DFT results

Sc2Au4ZnSn (space group #166) / r²SCAN / states at the Fermi level per eV per atom of its element (Sc 3d) 0.92 / states at the Fermi level per eV per atom of its element (Au 5d) 0.077 / states at the Fermi level per eV per atom of its element (Zn 3d) 0.007 / states at the Fermi level per eV per atom of its element (Sn 5s) 0.019 / states at the Fermi level per eV per atom of its element (Sn 5p) 0.28
La2NiPtO6 (space group #14) / r²SCAN+U / vibrational free energy (50 K) 57 meV/atom / vibrational free energy (100 K) 55 meV/atom / vibrational free energy (200 K) 44 meV/atom / vibrational free energy (298 K) 25 meV/atom / vibrational free energy (600 K) -71 meV/atom / vibrational free energy (1000 K) -256 meV/atom